Calculated properties

With DFT-r2SCAN, we obtain for tetragonal MnFe7 [I4/mmm] an absorption of a small sphere in water (400 to 700 nm) of 16 μm²/μm³ and an absorption of a small sphere in water (700 to 1350 nm) of 7.4 μm²/μm³.

With DFT-r2SCAN, we obtain for tetragonal Ca2Ni5C3 [P4/mbm] an absorption of a small sphere in water (400 to 700 nm) of 25 μm²/μm³ and an absorption of a small sphere in water (700 to 1350 nm) of 6.7 μm²/μm³.

Calculations on Sr2Ni4GaGe3 [P-4m2] with DFT-r2SCAN yield an absorption of a small sphere in water (400 to 700 nm) of 30 μm²/μm³ and an absorption of a small sphere in water (700 to 1350 nm) of 5.7 μm²/μm³.

With DFT-r2SCAN, we obtain for Pd4Pt2Bi [C2/m] an absorption of a small sphere in water (400 to 700 nm) of 16 μm²/μm³ and an absorption of a small sphere in water (700 to 1350 nm) of 3.5 μm²/μm³.

Calculations on cubic Li2MgPb [Fm-3m] with DFT-r2SCAN yield an absorption of a small sphere in water (400 to 700 nm) of 6.8 μm²/μm³ and an absorption of a small sphere in water (700 to 1350 nm) of 6.1 μm²/μm³.

With DFT-r2SCAN, we obtain for orthorhombic As3P [Pmm2] an absorption of a small sphere in water (400 to 700 nm) of 6.3 μm²/μm³ and an absorption of a small sphere in water (700 to 1350 nm) of 2.4 μm²/μm³.

Calculations on tetragonal CaAu4Al8Si [P4mm] with DFT-r2SCAN yield an absorption of a small sphere in water (400 to 700 nm) of 16 μm²/μm³ and an absorption of a small sphere in water (700 to 1350 nm) of 7.2 μm²/μm³.

Calculations on monoclinic Y2Pt2Ga [C2/c] with DFT-r2SCAN yield an absorption of a small sphere in water (400 to 700 nm) of 23 μm²/μm³ and an absorption of a small sphere in water (700 to 1350 nm) of 5.0 μm²/μm³.

Calculations on orthorhombic Y3IrPt2In2Sn [Amm2] with DFT-r2SCAN yield an absorption of a small sphere in water (400 to 700 nm) of 13 μm²/μm³ and an absorption of a small sphere in water (700 to 1350 nm) of 8.1 μm²/μm³.

With DFT-r2SCAN, we obtain for trigonal Y2Ni3PtIn2 [P3m1] an absorption of a small sphere in water (400 to 700 nm) of 24 μm²/μm³ and an absorption of a small sphere in water (700 to 1350 nm) of 5.8 μm²/μm³.

Calculations on tetragonal HfZrSb [P4/nmm] with DFT-r2SCAN yield an absorption of a small sphere in water (400 to 700 nm) of 15 μm²/μm³ and an absorption of a small sphere in water (700 to 1350 nm) of 6.4 μm²/μm³.

Calculations on MnAl2 [Pnma] with DFT-r2SCAN yield an absorption of a small sphere in water (400 to 700 nm) of 11 μm²/μm³ and an absorption of a small sphere in water (700 to 1350 nm) of 4.1 μm²/μm³.

Calculations on tetragonal Ru2Zn2P [P4/mbm] with DFT-r2SCAN yield an absorption of a small sphere in water (400 to 700 nm) of 16 μm²/μm³ and an absorption of a small sphere in water (700 to 1350 nm) of 3.5 μm²/μm³.

With DFT-r2SCAN, we obtain for Mg2ZrZn9 [R-3m] an absorption of a small sphere in water (400 to 700 nm) of 9.1 μm²/μm³ and an absorption of a small sphere in water (700 to 1350 nm) of 3.9 μm²/μm³.

Calculations on tetragonal La3Nb2P2N4 [I4/mmm] with DFT-r2SCAN yield an absorption of a small sphere in water (400 to 700 nm) of 9.1 μm²/μm³ and an absorption of a small sphere in water (700 to 1350 nm) of 2.3 μm²/μm³.

Calculations on Y2RuIr3P4 [P-4m2] with DFT-r2SCAN yield an absorption of a small sphere in water (400 to 700 nm) of 13 μm²/μm³ and an absorption of a small sphere in water (700 to 1350 nm) of 7.0 μm²/μm³.